Compound & Space group & Theory & Result \\
\hline
Ti2V2C3 & R-3m & PBEsol & volume of the unit cell (hexagonal axes) 215.0 Å³; number of formula units Z 3; volume per atom 10.24 Å³ \\
RbK2TiCl6 & P1 & r2SCAN+U+rVV10 & conventional cell volume (Z = 1) 306.7 Å³; volume per atom 30.67 Å³ \\
CoAsO4 & Imma & PET-OMat-S (machine-learned potential) & volume of the conventional unit cell 259.0 Å³; number of formula units Z 4 \\
CaB6 & Pm-3m & PBEsol & volume of the conventional unit cell 70.41 Å³; number of atoms in the cell 7 \\
LiAgGeO3 & Pmm2 & MACE-MPA-0 (machine-learned potential) & cell volume V 165.6 Å³; number of formula units Z 2 \\
CsKC2 & Pnma & r2SCAN & volume of the unit cell 436.0 Å³; number of formula units Z 4 \\
TlSnF3 & R3c & optB86b-vdW & unit-cell volume (hexagonal axes) 598.2 Å³; number of atoms in the cell 30; volume per atom 19.94 Å³ \\
Sr3Zn2Ga9 & Immm & r2SCAN & unit cell volume (Z = 2) 579.0 Å³; volume per atom 20.68 Å³ \\
RhSn2 & I4/mcm & r2SCAN & unit cell volume 237.3 Å³; number of formula units Z 4; volume per atom 19.77 Å³ \\
TiV4S8 & P6_3/mmc & r2SCAN & unit-cell volume (26 atoms) 432.1 Å³ \\
Y2C & Cmcm & r2SCAN & unit-cell volume 282.9 Å³; number of atoms in the cell 12 \\
Sr3Ga2As4 & C2/c & LDA & cell volume V (36 atoms) 915.1 Å³ \\
BaAu2GeSe4 & I222 & r2SCAN+rVV10 & volume of the conventional unit cell (16 atoms) 440.2 Å³ \\
Cu2InAlO4 & P-3m1 & PET-OMAD-S+D3(BJ) (machine-learned potential) & unit cell volume (8 atoms) 92.01 Å³ \\
BN & Fmm2 & rev-vdW-DF2 & unit-cell volume 71.95 Å³; number of atoms in the cell 8 \\
Na2ScSbS4 & P2/m & MACE-MPA-0 (machine-learned potential) & volume of the conventional unit cell (8 atoms) 175.8 Å³ \\
Y2InGaO6 & R3 & LDA & volume of the unit cell (hexagonal axes) 370.8 Å³; number of atoms in the cell 30 \\
SrIrZn & Imma & r2SCAN & unit cell volume 233.6 Å³; number of formula units Z 4 \\
Sn3Si5 & Pm & PET-OMat-S (machine-learned potential) & cell volume 409.5 Å³; number of formula units Z 2; volume per atom 25.59 Å³ \\
W2TiMoS8 & P3m1 & r2SCAN+rVV10 & volume of the conventional unit cell 220.3 Å³; number of formula units Z 1 \\
K15AgN16O16F32 & Cm & r2SCANh & conventional cell volume (160 atoms) 2464 Å³; volume per atom 15.40 Å³ \\
LiScVO4 & Cmcm & r2SCAN & cell volume V 313.9 Å³; number of atoms in the cell 28 \\
Pt2Ag & P-3m1 & r2SCAN & unit cell volume 47.26 Å³; number of atoms in the cell 3 \\
Hf2InB2 & P63/mmc & r2SCAN+rVV10 & cell volume 146.1 Å³; number of atoms in the cell 10 \\
FeNi & R-3m & AM05 & cell volume V (hexagonal axes, 6 atoms) 64.32 Å³ \\
In2PN & P-4m2 & RPBE & unit cell volume 85.71 Å³; number of atoms in the cell 4 \\
GeSiN2S & C2 & r2SCAN+rVV10 & volume of the conventional unit cell (Z = 12) 891.0 Å³ \\
LuCo4B & P6/mmm & PBEsol & conventional cell volume (12 atoms) 138.7 Å³ \\
K2PbClF6 & Fm-3m & rev-vdW-DF2 & volume of the conventional unit cell (Z = 4) 863.8 Å³ \\
YRh2 & Fd-3m & PET-OMat (a learned potential that was trained on PBE), at its own relaxed structure and not DFT's & cell volume V (24 atoms) 429.1 Å³; volume per atom 17.88 Å³ \\
CrMnAs2 & P-3m1 & r2SCAN & unit cell volume 69.60 Å³; number of formula units Z 1; volume per atom 17.40 Å³ \\
CdHg3STe3 & Pmm2 & Stillinger-Weber (force field) & volume of the conventional unit cell 250.5 Å³; number of formula units Z 1 \\